Calculated properties

Q: What does r²SCAN+rVV10 give for the cesium palladium neptunium telluride CsPdNpTe3 in P2_1/m?
A: The Fermi-level density of states g(E_F) in the presence of SOC is 0.29 per eV per atom.

Q: What does DFT-r2SCAN give for the calcium gold aluminum silicide CaAu4Al8Si in I4/mmm?
A: The Fermi-level density of states g(E_F) in the presence of SOC is 0.22 per eV per atom.